Simulation summary

formula & symmetry & case & method & remark & result \\
\hline
Ca$_2$V$_2$O$_7$ & P4$_1$2$_1$2 & temperature: 300 & Boltzmann equation in r²SCAN & - & κ$_{ph}$ anisotropy ratio (max/min, 300 K, r2SCAN-BTE) 1.07; r2SCAN average phonon linewidth-to-frequency ratio at room temperature 3.8 %; relative coherence contribution to the lattice thermal conductivity at room temperature (BTE, r2SCAN) 35.31 % \\
CaGd$_2$Te$_4$ & P2/m & - & Boltzmann equation in r²SCAN & without scattering by spins & κ$_{ph}$ anisotropy ratio (max/min, 300 K, r2SCAN-BTE) 2.19; lowest directional κ$_L$ at room temperature (r2SCAN, phonon BTE) 1.60 W m⁻¹ K⁻¹; BTE-calculated mean phonon thermal conductivity κ$_{ph}$ at room temperature using the r²SCAN functional 2.64 W m⁻¹ K⁻¹ \\
MgZnSi$_2$P$_4$ & I$\bar{4}$ & - & Boltzmann equation in r²SCAN & - & κ$_{ph}$ anisotropy ratio (max/min, 300 K, r2SCAN-BTE) 1.01; lowest directional κ$_L$ at room temperature (r2SCAN, phonon BTE) 19.44 W m⁻¹ K⁻¹; r2SCAN average phonon linewidth-to-frequency ratio at room temperature 0.7 %; BTE-calculated mean phonon thermal conductivity κ$_{ph}$ at room temperature using the r²SCAN functional 19.48 W m⁻¹ K⁻¹ \\